{"compound": "Fe5Ga", "space_group": "C2/m", "method": "r2SCAN", "average Fe Bader charge [e]": 0.01, "average Ga Bader charge [e]": -0.07}
{"compound": "Al4Eu2Ge2Rh", "space_group": "No. 139", "method": "r2SCAN", "average Eu Bader charge [e]": 1.19, "average Rh Bader charge [e]": -4.42, "average Al Bader charge [e]": 1.57, "average Ge Bader charge [e]": -2.11}
{"compound": "B2Rh2Sr", "space_group": "No. 70", "method": "r2SCAN", "average Sr Bader charge [e]": 1.42, "average Rh Bader charge [e]": -0.58, "average B Bader charge [e]": -0.13}
{"compound": "C8H6Cl2LiN2O5", "space_group": "No. 2", "method": "r²SCAN+rVV10", "average Li Bader charge [e]": 0.91, "average C Bader charge [e]": 0.55, "average O Bader charge [e]": -1.25, "average N Bader charge [e]": -1.27, "average H Bader charge [e]": 0.63, "average Cl Bader charge [e]": -0.14}
{"compound": "RhPt4Cu5", "space_group": "P-1", "method": "r2SCAN", "average Rh Bader charge [e]": 0.04, "average Pt Bader charge [e]": -0.43, "average Cu Bader charge [e]": 0.33}
{"compound": "rubidium aluminate (RbAlO2)", "space_group": "No. 227", "method": "r2SCAN", "average Rb Bader charge [e]": 0.86, "average Al Bader charge [e]": 2.57, "average O Bader charge [e]": -1.71}
{"compound": "O8ScTe2V", "space_group": "No. 14", "method": "r²SCAN+rVV10", "average Sc Bader charge [e]": 2.16, "average V Bader charge [e]": 2.27, "average Te Bader charge [e]": 2.48, "average O Bader charge [e]": -1.17}
{"compound": "YInSn2", "space_group": "I4/mmm", "method": "r2SCAN", "average Y Bader charge [e]": 1.49, "average In Bader charge [e]": -0.28, "average Sn Bader charge [e]": -0.61}
{"compound": "BiCsN", "space_group": "No. 12", "method": "r²SCAN+rVV10", "average Cs Bader charge [e]": 0.72, "average Bi Bader charge [e]": -0.52, "average N Bader charge [e]": -0.20}
{"compound": "Cl5FRb6", "space_group": "No. 12", "method": "r²SCAN+rVV10", "average Rb Bader charge [e]": 0.85, "average Cl Bader charge [e]": -0.85, "average F Bader charge [e]": -0.89}
{"compound": "Ba5NO18Re3", "space_group": "No. 185", "method": "r2SCAN", "average Ba Bader charge [e]": 1.68, "average Re Bader charge [e]": 2.98, "average N Bader charge [e]": 0.86, "average O Bader charge [e]": -1.01}
{"compound": "MgPd6Ga", "space_group": "Cmmm", "method": "r2SCAN", "average Mg Bader charge [e]": 1.62, "average Pd Bader charge [e]": -0.38, "average Ga Bader charge [e]": 0.69}
{"compound": "C13H17ClN4O", "space_group": "P-1", "method": "r²SCAN+rVV10", "average C Bader charge [e]": 0.30, "average H Bader charge [e]": 0.14, "average O Bader charge [e]": -1.24, "average N Bader charge [e]": -1.07, "average Cl Bader charge [e]": -0.77}
{"compound": "Co2InZn", "space_group": "No. 47", "method": "r2SCAN", "average Co Bader charge [e]": -0.12, "average Zn Bader charge [e]": 0.07, "average In Bader charge [e]": 0.16}
{"compound": "AuCrS3Sn", "space_group": "No. 63", "method": "r2SCAN", "average Au Bader charge [e]": -0.01, "average Cr Bader charge [e]": 1.42, "average Sn Bader charge [e]": 1.18, "average S Bader charge [e]": -0.86}
{"compound": "O10P2Ti2V", "space_group": "No. 14", "method": "r²SCAN+U", "average Ti Bader charge [e]": 2.40, "average V Bader charge [e]": 1.65, "average P Bader charge [e]": 3.91, "average O Bader charge [e]": -1.43}